DFT results

Within r2SCAN with the coupling to phonons, hexagonal InPdLa (No. 189) is found to have an electronic specific heat coefficient γ calculated with r2SCAN of 18.13 mJ/(mol K²).
cubic AlLa3O (No. 221) was studied in r2SCAN with the coupling to phonons, where its electronic specific heat coefficient γ calculated with r2SCAN equals 6.98 mJ/(mol K²).